Compound	Theory	Electron barrier from the first layer into the second [eV]	Hole barrier from the first layer into the second [eV]	Computed first layer's gap [eV]	Computed second layer's gap [eV]
In0.3125Al0.3125Ga0.375P/In0.75Al0.125Ga0.125P on GaAs(001)	HSE06 + SOC	-0.123	-0.126	2.04	1.80
InAs/InAsP (P fraction 0.875) heterojunction grown on GaSb(001)	HSE06 + SOC	0.411	0.184	0.263	0.858